Calculated properties

Compound, Space group, Method, r²SCAN+U emission energy E_em of Mn²⁺ [eV]
K2CdP2O7, C2, "r2SCAN+U, scaled to measurement", 2.08